At the r2SCAN+rVV10 level, Pb2PaO4I in P4/mmm shows a magnetization M of 0.0 μB/atom.
At the PBE level, L12 YIn3 (under biaxial strain of -3% in the (001) plane) shows a calculated energy band gap of 0.0 eV. In the lab, unstrained YIn3 (L1_2, Pm-3m) shows a band gap of 0 eV (a metal, no gap).
At the PBE+D3(BJ) level, a sheet of Bi2SeS2 in Pm (1 layer) shows an energy of cleavage of 0.4 J/m².
According to r2SCAN, Ti2CS MAX phase has a theoretical density of 4.66 g cm⁻³, a cohesion energy of 6.41 eV atom⁻¹ and an electronic DOS g(EF) of 0.24 per eV per atom. When it is measured, the density is 4.6 g/cm³ (211 MAX phase).